DFT results

1. C₁₀H₈BrAs₃O₂ [No. 11]: r2SCAN+D3(BJ) (remark: doubtful) lattice constant b 6.815 Å